the Boltzmann equation for a metal (r2SCAN, scaled by Ziman's formula, with PBEsol's spin-orbit correction) predicts that Ge1 Hf3 N1 (Cmcm, No. 63) has a phonon contribution to the resistivity at 77 K from Ziman's formula with the r2SCAN functional and any spin-orbit coupling (SOC) correction of 5.27 uOhm cm.